Calculated properties

With MACE-MPA-0 (machine-learned potential), we obtain for NiGe (Pm-3m, No. 221) a volume of the conventional unit cell of 26.30 Å³ and a number of atoms in the cell of 2.

With PBE+U, we obtain for GdRh2Cu2Ga8 (Fmmm, No. 69) a volume of the conventional unit cell (Z = 4) of 840.8 Å³.

With LDA, we obtain for Sc6InN7 (R-3m, No. 166) a volume of the conventional unit cell (hexagonal axes, Z = 3) of 466.2 Å³.

Calculations on FeAlO3 (C2/m, No. 12) with r2SCAN+U yield a volume of the conventional unit cell of 208.2 Å³ and a number of formula units Z of 4.